Within r²SCAN, Au2In2Sr (space group Pnma) is found to have an electronic density of states N(EF) with SO coupling of 0.42 per eV per atom. Within r2SCAN+rVV10 with HSE06 band edges, LaSF (001) with a BaS (100) overlayer is found to have a valence band offset (film relative to the substrate) of 1.44 eV and a conduction band offset (film relative to the substrate) of 2.15 eV. Within r²SCAN, AmF8Fr3 (space group I4/mmm) is found to have an electron effective mass in the ab plane of 17 m_0. Within r²SCAN, CeTcPH (space group P4/nmm) is found to have an interband contribution to ε2 at 3 eV of 9.7 and an interband contribution to ε2 at 5 eV of 9.6. Within r²SCAN, BaGeInPd2 (space group P4/nmm) is found to have a NN Pd–Ge separation of 2.56 Å, a NN Pd–In separation of 2.81 Å and a NN Ba–Pd separation of 3.44 Å. Within r2SCAN+U shifted to the HSE06 gap, CrF6LiZn (space group P-31c) is found to have a refractive index perpendicular to the c axis at 589 nm of 1.55 and a refractive index nc at 589 nm of 1.54. Pd2Pt3Sr (space group P6/mmm) was studied in r²SCAN, where its average volume per atom equals 18.5 Å^3/atom. Within r²SCAN, Pd6GaAl (space group Cmmm) is found to have a Pd-4d N(EF) per eV per Pd atom of 0.35, a Ga-4s N(EF) per eV per Ga atom of 0.13, a Ga-4p N(EF) per eV per Ga atom of 0.16 and an Al-3p N(EF) per eV per Al atom of 0.16. Bi2O6SnZn (space group P2_1/c) was studied in r²SCAN, where its NN Sn–O separation equals 2.07 Å, its NN Zn–O separation equals 2.10 Å and its NN Bi–O separation equals 2.23 Å. Within r²SCAN, In2OY6 (space group Fm-3m) is found to have a shear modulus μ of 32 GPa and an E of 83 GPa. Within HSE06, La4N2Se3 (space group C2/m) is found to have a theoretical smallest direct band-gap energy Eg,dir of 2.15 eV and a theoretical band gap including spin-orbit coupling of 1.90 eV. Within HSE06, the O_i defect in beta-N4Si3 is found to have a metastable charge-state transition level (0/-) referenced to the VBM of 2.54 eV and a metastable charge-state transition level (0/-) under the CBM of 3.24 eV. non-crystalline Sc15.1Hf11.7Al10.9O62.3 was studied in r2SCAN+rVV10 (remark: a learned potential made the glass), where its volumetric mass density equals 5.758 g/cm³, its E equals 142.548 GPa, its average cation coordination number equals 5.699, its mean bond length equals 2.038 Å and its formation energy per atom equals -3.617 eV/atom. Hf2Pd9Pt (space group P4/mmm) was studied in r²SCAN, where its asymmetry parameter of the electric field gradient at Hf equals 0.00. Within r²SCAN, CuO12Ru2Sr6 (space group C2/m) (at a temperature of 300 K) is found to have a size of cubic forces relative to harmonic forces in per cent for classical thermal motion of 16 and a 4ph percentage of the scattering rate of heat-carrying modes of 19. The V_P defect in GaP was studied in r²SCAN (remark: v_P can rearrange into a lower defect), where its metastable charge-state transition level (3+/2+) referenced to the VBM equals -0.07 eV, its metastable charge-state transition level (2+/+) referenced to the VBM equals -0.16 eV, its metastable charge-state transition level (+/0) referenced to the VBM equals 0.98 eV, its metastable charge-state transition level (0/-) referenced to the VBM equals 0.77 eV and its metastable charge-state transition level (-/2-) referenced to the VBM equals 1.75 eV. La2Na3S6Ti (space group C2/m) was studied in r²SCAN, where its conduction-band effective mass equals 3.00 m_0. YScNi2 (space group Fm-3m) was studied in r²SCAN, where its unscreened free-carrier plasma energy ħω_p equals 6.18 eV, its lowest plasmon frequency equals 12.66 eV, its −Re(ε)/Im(ε) at a wavelength of 633 nm equals 0.07, its αs (opaque sample) equals 41 %, its T_vis of a 10 nm film equals 40 % and its average interband contribution to Im(ε) in the 800–2500 nm range equals 12. Within r²SCAN, BaCaRhSr2 (space group P4/mmm) is found to have a volume-specific absorption cross-section σ_abs/V of a small sphere in H₂O (400–700 nm) of 31 μm²/μm³ and a volume-specific absorption cross-section σ_abs/V of a small sphere in H₂O (700–1350 nm) of 10 μm²/μm³. AlN8Ti7 (space group Fm-3m) was studied in r²SCAN, where its electron occupation of the 3p subshell per aluminum atom equals 0.7, its occupied Al 3p band center relative to the Fermi level equals -6.89 eV, its electron occupation of the 3d subshell per titanium atom equals 2.5, its occupied Ti 3d band center relative to the Fermi level equals -4.04 eV, its electron occupation of the 2p subshell per nitrogen atom equals 4.3 and its occupied N 2p band center relative to the Fermi level equals -5.48 eV. Within r²SCAN, Al2As2Fr2O7 (space group Imm2) is found to have an average volume per atom of 19.3 Å^3/atom. Within r2SCAN and r2SCAN+rVV10, ordered Ba0.2Sr0.8Te (space group I4/mmm) is found to have a static dielectric constant ε0 of 10.6. Within r²SCAN, CdGd2Rh2 (space group Immm) is found to have a CIE L* of 75, an a* of 1, a CIELAB b* of 0.00 and a C* value in CIELAB color space of 1. CrS3Sc (space group R-3) (at a temperature of 600 K) was studied in r²SCAN, where its size of cubic forces relative to harmonic forces in per cent for classical thermal motion equals 24, its 4ph percentage of the scattering rate of heat-carrying modes equals 8 and its wave-like tunneling share of κL in percent equals 8.